* β-AgVO3 [No. 8]: r2SCAN frequency of the most intense Raman mode 894 cm^-1, % of total integrated Raman intensity in the dominant peak 21, scattering efficiency of the strongest Raman-active phonon 3700 ×10⁻⁹ per cm per sr, total Raman efficiency S_tot 18000 ×10⁻⁹ per cm per sr, orientationally averaged clamped-ion permittivity 6.15
* CaPtSi3 [No. 107]: r2SCAN energy below which phonons contribute half of the electrical resistivity at 77 K 16 meV
* TaMoZn4 [No. 216]: r2SCAN per-atom electron population of the occupied Ta(5d) states 4.5, centroid of the occupied Ta 5d PDOS (E_F = 0) -1.99 eV, per-atom electron population of the occupied Mo(4d) states 5.8, centroid of the occupied Mo 4d PDOS (E_F = 0) -1.73 eV, per-atom electron population of the occupied Zn(3d) states 9.9, centroid of the occupied Zn 3d PDOS (E_F = 0) -7.62 eV
* Ca3Cu2Ga4 [No. 12]: r2SCAN imaginary dielectric function ε_2 (interband only) at 0.5 eV 60, imaginary dielectric function ε_2 (interband only) at 0.75 eV 42, imaginary dielectric function ε_2 (interband only) at 1 eV 35, imaginary dielectric function ε_2 (interband only) at 1.25 eV 24, imaginary dielectric function ε_2 (interband only) at 1.5 eV 24, imaginary dielectric function ε_2 (interband only) at 2 eV 16
* Rh3S8 [No. 148]: r2SCAN elastic shear modulus 64.4 GPa, Young's modulus 161 GPa, Poisson's ratio ν 0.25, theoretical density 5.11 g/cm3, bulk modulus B 108 GPa, universal anisotropy index A^U 0.39
* Ca2Pt2Sn [No. 71]: r2SCAN lowest ω_opt(Γ) (< 0 if imaginary) 74.32 cm^-1, dimensionless electron–phonon coupling λ_el-ph 0.439, electron mean free path λ (300 K) 7.426 nm
* RbTl2Ni2F7 [No. 139]: r²SCAN+U V/N 15.3 Å³/atom
* tetragonal AgInS2: r2SCAN Frohlich parameter (hole) 0.76, electron polaron coupling constant α 0.36